DFT results

Q: What does DFT (PBEsol) give for orthorhombic Ti5Ge4 (space group No. 62)?
A: The unit cell volume is 562.0 Å³ and the number of formula units Z is 4.

Task: estimate the DFT (PBEsol) result for orthorhombic CdBeSe2 (space group No. 33).
Answer: unit cell volume 347.1 Å³ and number of atoms in the cell 16

Task: estimate the r²SCAN+rVV10 result for TlF3·H2O (space group Cm).
Answer: unit cell volume 151.3 Å³, number of formula units Z 2 and volume per atom 10.81 Å³

Task: estimate the r²SCAN+D3(BJ) result for bismuthinite (Bi2S3) (space group Pnma).
Answer: unit cell volume 500.4 Å³ and number of formula units Z 4

Q: What does DFT (PBEsol) give for Mn4NbPtC2 (space group Immm)?
A: The unit cell volume (Z = 2) is 167.1 Å³ and the volume per atom is 10.44 Å³.

Task: estimate the r2SCAN meta-GGA result for Rh2O3 (space group R-3c).
Answer: unit cell volume (hexagonal axes) 317.4 Å³ and number of atoms in the cell 30

Q: What does DFT (PBEsol) give for tetragonal SnSSe (space group No. 109)?
A: The unit cell volume (24 atoms) is 594.1 Å³.

Q: What does EAM (force field) give for rhombohedral Ni3Pt3Fe (space group No. 160)?
A: The unit cell volume (hexagonal axes) is 265.1 Å³ and the number of atoms in the cell is 21.

Task: estimate the DFT (PBEsol) result for monoclinic Pd3Ti5Si8 (space group No. 6).
Answer: unit cell volume (16 atoms) 230.8 Å³

Q: What does r2SCAN meta-GGA give for orthorhombic Ga4Zn2YCa (space group No. 38)?
A: The unit cell volume (16 atoms) is 303.5 Å³ and the volume per atom is 18.97 Å³.

Q: What does vdW-DF-cx give for rhombohedral Zn5MgS4Te2 (space group No. 146)?
A: The unit cell volume (hexagonal axes, Z = 3) is 821.7 Å³.

Q: What does SevenNet-0 (machine-learned potential) give for tetragonal GaTlSe2 (space group No. 140)?
A: The unit cell volume (Z = 4) is 444.4 Å³.

Task: estimate the PET-OMat-S (machine-learned potential) result for orthorhombic Ru6TiSi5 (space group No. 65).
Answer: unit cell volume (Z = 2) 309.6 Å³

Task: estimate the DFT-LDA result for tetragonal HgAuAgSiTe4 (space group No. 82).
Answer: unit cell volume (Z = 2) 470.0 Å³

Q: What does OFR2 give for TiP-type MoC?
A: The unit cell volume (Z = 4) is 83.36 Å³.

Task: estimate the HSE06 hybrid DFT result for ZnGe2(NH3)2(CH3)2SeS3 (space group P1).
Answer: unit cell volume (Z = 2) 887.3 Å³ and volume per atom 19.29 Å³